Task: estimate the AM05 result for LuCuO2 (P63/mmc).
Answer: unit cell volume (8 atoms) 115.5 Å³

Task: estimate the MS0 result for Fe2 Mn1 Pd1 (Cmmm, #65) (remark: not the ground state; doubtful).
Answer: conventional cell volume 107.6 Å³ and number of formula units Z 2

Task: estimate the r2SCAN meta-GGA result for Ag3 Cl1 O4 Se1 (P4̄3m, #215).
Answer: unit cell volume (Z = 1) 148.0 Å³

Task: estimate the PBE+D3(BJ) result for C1 Li1 (Immm, #71).
Answer: volume of the conventional unit cell (Z = 4) 90.06 Å³